Simulation summary

[r2SCAN+U] Bi3Mn2O7 [Cm]: critical temperature for antiferromagnetic order = 119 K, magnetic ordering temperature in the mean-field approximation = 253 K, Weiss temperature θ_W = 167 K, width of the magnon spectrum = 62 meV, max. magnon speed = 4.1 km s⁻¹
[r2SCAN meta-GGA] AuYO3 [P2_1/m, #11], for T = 600 K: ω at 50% κ_ph accumulation = 73 cm^-1, ω at 90% κ_ph accumulation = 217 cm^-1
[r2SCAN meta-GGA] IrMnLaSi2 [I-4m2, #119]: largest spin magnetic moment in an atom-centered sphere = 3.31 μ_B
[r2SCAN meta-GGA] In4Sr3Ge2 [C2/m, #12]: CIE L* = 80, CIELAB a* (+ red, − green) = 0.00, b* = -3, CIE 1976 a,b chroma = 3
[HSE06+BSE] SbAsO2F2 [P1, #1]: electron–hole binding energy of the lowest direct excitonic state = 0.771 eV, first bright exciton energy E_X = 4.176 eV, index of refraction n at a wavelength of 589 nm accounting for electron-hole attraction = 2.060
[r2SCAN, against HSE06's band edges] Cu2ZnSiSe2S2 [C2], Pd on Cu's site: donor CTL below the CB minimum = 1.54 eV, acceptor ionization energy = 1.30 eV, deepest defect level measured from the nearest band edge = 0.75 eV, peak emission energy E_em of the defect = 1.11 eV, defect capture barrier E_b (classical) = 1.55 eV
[HSE06 hybrid DFT] glassy La2Si2O7, lanthanum-site vacancy (remark: this method missed its lab check; a learned potential made the glass): σ[ε_vert(-2→-3) − E_VBM] over sites = 0.51 eV
[r2SCAN+rVV10 with HSE06 band edges] wurtzite CdTe, cadmium self-interstitial, in the growth regime where the defect forms most readily (remark: further charges may be stable): defect formation energy with E_F halfway between the VBM and CBM = 1.27 eV
[HSE06 hybrid DFT] Ga3In3Y2P8 [P3m1, #156]: theoretical minimum direct band gap = 1.282 eV
[r2SCAN meta-GGA] Re2Ba6ON6 [R-3, #148]: ⟨q_Bader⟩(Ba) = 1.37 e, ⟨q_Bader⟩(Re) = 1.24 e, ⟨q_Bader⟩(O) = -1.45 e, ⟨q_Bader⟩(N) = -1.48 e
[r2SCAN+rVV10] CaAg2Cs3Br9 [P-3m1, #164]: silver 4d density of states at the Fermi energy per eV per silver atom = 0.57, calcium 3d density of states at the Fermi energy per eV per calcium atom = 0.077, bromine 4p density of states at the Fermi energy per eV per bromine atom = 0.31
[r2SCAN meta-GGA] glassy Al2HfO5, nitrogen interstitial, average over sites (remark: the same calculation in HSE06 failed its lab check; a learned potential made the glass): (+/0) CTL above the VBM = 1.04 eV, (0/-) CTL above the VBM = 1.58 eV, (-/2-) CTL above the VBM = 2.55 eV, (2-/3-) CTL above the VBM = 2.09 eV, (+/-) CTL above the VBM = 1.31 eV, (-/3-) CTL above the VBM = 2.32 eV